DFT results

| crystal | space group | functional | remark | result |
|---|---|---|---|---|
| TaNb3O10 | Pm | MACE-MPA-0 (machine-learned potential) | - | volume of the unit cell 247.1 Å³; number of atoms in the cell 14 |
| monoclinic La2TeSeS | P2/m | r2SCAN+D3(BJ) | - | volume of the unit cell (10 atoms) 338.6 Å³; volume per atom 33.86 Å³ |
| monoclinic InAl3AsSb3 | Cm | DFT-r2SCAN | - | volume of the unit cell 464.0 Å³; number of formula units Z 2 |
| Cd2Zn8Se3STe6 | Pm | PET-OMAD-S (machine-learned potential) | - | volume of the unit cell 529.5 Å³; number of formula units Z 1 |
| trigonal In2NAs | P3m1 | GAM | - | volume of the unit cell (Z = 3) 278.8 Å³; volume per atom 23.23 Å³ |
| Ca2Hg5Cd5O10(OH)2Cl2 | R3m | HSE06+D3 | - | volume of the unit cell (hexagonal axes) 1342 Å³; number of atoms in the cell 84; volume per atom 15.98 Å³ |
| triclinic Ba8Hf6O19(O2) | P1 | DFT-r2SCAN | - | volume of the unit cell (Z = 1) 535.1 Å³ |
| trigonal BaZrWO6 | P-31c | DFT-r2SCAN | - | volume of the unit cell (18 atoms) 286.4 Å³ |
| TiHfZrTaSe8 | P2/m | HSE06+D3(BJ) | - | volume of the unit cell (12 atoms) 262.5 Å³ |
| CdHgZn2S4 | Fmm2 | Stillinger-Weber (force field) | - | volume of the unit cell 711.5 Å³; number of formula units Z 4 |
| La2PdPt3Ga4 | P-4m2 | DFT-r2SCAN | - | volume of the unit cell 195.4 Å³; number of atoms in the cell 10; volume per atom 19.54 Å³ |
| MgCr2Se4 | C2/m | DFT-r2SCAN | - | volume of the unit cell (14 atoms) 292.0 Å³ |
| trigonal Cs2BaTiS4 | P-3m1 | RPBE | - | volume of the unit cell (Z = 1) 253.0 Å³; volume per atom 31.63 Å³ |
| orthorhombic Rb3AuSi4 | Pmmn | r2SCAN+rVV10 | - | volume of the unit cell 498.2 Å³; number of formula units Z 2 |
| CdMn2UO6 | P-1 | r2SCAN+U | - | volume of the unit cell 274.0 Å³; number of formula units Z 2 |
| RhPt | P4/mmm | rev-vdW-DF2 | - | volume of the unit cell (2 atoms) 29.42 Å³ |
| trigonal PbSn2SSe2 | P-3m1 | PET-MAD-S 1.6 (machine-learned potential) | - | volume of the unit cell 163.5 Å³; number of atoms in the cell 6 |
| InBi | P4/nmm | r2SCAN+D4 | doubtful: it relaxed to a cell whose proportions differ from the given one's by over 8% | volume of the unit cell 123.5 Å³; number of formula units Z 2 |
| rhombohedral GaS | R-3m | PET-OMat-S+D3(BJ) (machine-learned potential) | - | volume of the unit cell (hexagonal axes) 257.5 Å³; number of atoms in the cell 12 |
| monoclinic Sr(H2PO2)2 | C2/c | r2SCAN+rVV10 | - | volume of the unit cell 528.9 Å³; number of formula units Z 4 |
| tetragonal Ta2Ti2P3N | I4/mmm | SevenNet-0 (machine-learned potential) | - | volume of the unit cell 231.7 Å³; number of formula units Z 2 |
| hexagonal NaBeAs | P-6m2 | PET-MAD-S 1.6 (machine-learned potential) | - | volume of the unit cell (3 atoms) 57.04 Å³; volume per atom 19.01 Å³ |
| CoN | P42/mnm | DFT-r2SCAN | - | volume of the unit cell 82.88 Å³; number of formula units Z 4; volume per atom 10.36 Å³ |
| zinc-blende AlP | F-43m | MS2 | - | volume of the unit cell (8 atoms) 164.2 Å³ |